{"compound": "KNaPt(CN)4·3H2O", "space_group": "Cc", "method": "r²SCAN+rVV10", "electron density of states mass [m_e]": 1.9, "effective density of conduction states at 300 K [per cm³]": 6.6e+19, "distance to the next conduction band [eV]": 2.70, "hole mass [m_e]": 0.36, "hole density of states mass [m_e]": 3.7, "effective density of valence states at 300 K [per cm³]": 1.8e+20}
{"compound": "GePoO4", "space_group": "I41/amd", "method": "r²SCAN", "electron density of states mass [m_e]": 2.5, "effective density of conduction states at 300 K [per cm³]": 9.9e+19, "distance to the next conduction band [eV]": 0.72, "hole mass [m_e]": 0.77, "hole density of states mass [m_e]": 3.1, "effective density of valence states at 300 K [per cm³]": 1.3e+20}
{"compound": "Rb2Na3IO6", "space_group": "C2/m", "method": "r²SCAN", "electron density of states mass [m_e]": 0.49, "effective density of conduction states at 300 K [per cm³]": 8.7e+18, "distance to the next conduction band [eV]": 2.98, "hole mass [m_e]": 9.8, "hole density of states mass [m_e]": 13, "effective density of valence states at 300 K [per cm³]": 1.1e+21}
{"compound": "C13H19NO2", "space_group": "Cc", "method": "r²SCAN+rVV10", "electron density of states mass [m_e]": 5.7, "effective density of conduction states at 300 K [per cm³]": 3.4e+20, "distance to the next conduction band [eV]": 0.01, "hole mass [m_e]": 30, "hole density of states mass [m_e]": 18, "effective density of valence states at 300 K [per cm³]": 1.9e+21}
{"compound": "C13H17NO4", "space_group": "P-1", "method": "r²SCAN+rVV10", "electron density of states mass [m_e]": 5.8, "effective density of conduction states at 300 K [per cm³]": 3.5e+20, "distance to the next conduction band [eV]": 0.11, "hole mass [m_e]": 6.9, "hole density of states mass [m_e]": 7.1, "effective density of valence states at 300 K [per cm³]": 4.8e+20}
{"compound": "Rb3Ac3NpS8", "space_group": "R-3m", "method": "r²SCAN+rVV10", "electron density of states mass [m_e]": 7.3, "effective density of conduction states at 300 K [per cm³]": 4.9e+20, "distance to the next conduction band of its spin [eV]": 0.02, "distance to the conduction bottom of the other spin [eV]": 0.72, "hole mass [m_e]": 2.2, "hole density of states mass [m_e]": 1.4}
{"compound": "Nd5Tc2O12", "space_group": "C2/m", "method": "r²SCAN", "electron density of states mass [m_e]": 7.7, "effective density of conduction states at 300 K [per cm³]": 5.4e+20, "distance to the next conduction band of its spin [eV]": 1.00, "hole mass [m_e]": 9.4, "hole density of states mass [m_e]": 7.9, "effective density of valence states at 300 K [per cm³]": 5.6e+20}
{"compound": "Ca2SnI6", "space_group": "P-31m", "method": "r²SCAN+rVV10", "electron density of states mass [m_e]": 2.2, "effective density of conduction states at 300 K [per cm³]": 8.1e+19, "distance to the next conduction band [eV]": 0.00, "hole mass [m_e]": 1.1, "hole density of states mass [m_e]": 1.1, "effective density of valence states at 300 K [per cm³]": 3e+19}
{"compound": "CaGe3Se4", "space_group": "Pm", "method": "r²SCAN", "electron density of states mass [m_e]": 1.5, "effective density of conduction states at 300 K [per cm³]": 4.4e+19, "distance to the next conduction band [eV]": 0.08, "hole mass [m_e]": 0.28, "hole density of states mass [m_e]": 0.28, "effective density of valence states at 300 K [per cm³]": 3.7e+18}
{"compound": "KUH2Cl8", "space_group": "P-1", "method": "r²SCAN+rVV10", "electron density of states mass [m_e]": 7.5, "effective density of conduction states at 300 K [per cm³]": 5.2e+20, "distance to the next conduction band of its spin [eV]": 0.01, "distance to the conduction bottom of the other spin [eV]": 0.31, "hole density of states mass [m_e]": 23, "effective density of valence states at 300 K [per cm³]": 2.8e+21}
{"compound": "Na3Mg2NpO6", "space_group": "C2/m", "method": "r²SCAN", "electron density of states mass [m_e]": 5.6, "effective density of conduction states at 300 K [per cm³]": 3.4e+20, "distance to the next conduction band of its spin [eV]": 0.04, "distance to the conduction bottom of the other spin [eV]": 0.51, "hole mass [m_e]": 29, "hole density of states mass [m_e]": 12}
{"compound": "Ba2MgAs2", "space_group": "P21/c", "method": "r²SCAN+rVV10", "electron density of states mass [m_e]": 1.4, "effective density of conduction states at 300 K [per cm³]": 4.2e+19, "distance to the next conduction band [eV]": 0.07, "hole mass [m_e]": 1.6, "hole density of states mass [m_e]": 5.4, "effective density of valence states at 300 K [per cm³]": 3.2e+20}
{"compound": "ordered Cs0.5Li0.5F", "space_group": "C2/c", "method": "r²SCAN", "electron density of states mass [m_e]": 0.51, "effective density of conduction states at 300 K [per cm³]": 9e+18, "distance to the next conduction band [eV]": 0.57, "hole mass [m_e]": 9.5, "hole density of states mass [m_e]": 17, "effective density of valence states at 300 K [per cm³]": 1.8e+21}
{"compound": "Ba3Fe2ZrO8", "space_group": "P-3m1", "method": "r²SCAN+U", "electron density of states mass [m_e]": 8.1, "effective density of conduction states at 300 K [per cm³]": 5.8e+20, "distance to the next conduction band of its spin [eV]": 0.00, "hole mass [m_e]": 6.4, "hole density of states mass [m_e]": 12, "effective density of valence states at 300 K [per cm³]": 1.1e+21}
{"compound": "In2Ga3P3S3", "space_group": "Pmm2", "method": "r²SCAN", "electron density of states mass [m_e]": 0.18, "effective density of conduction states at 300 K [per cm³]": 2e+18, "distance to the next conduction band [eV]": 0.27, "hole mass [m_e]": 1.3, "hole density of states mass [m_e]": 2.7, "effective density of valence states at 300 K [per cm³]": 1.1e+20}
{"compound": "Ag2CdSiSe2S2", "space_group": "C2", "method": "r²SCAN", "electron density of states mass [m_e]": 0.18, "effective density of conduction states at 300 K [per cm³]": 1.9e+18, "distance to the next conduction band [eV]": 1.60, "hole mass [m_e]": 1.1, "hole density of states mass [m_e]": 2.5, "effective density of valence states at 300 K [per cm³]": 9.8e+19}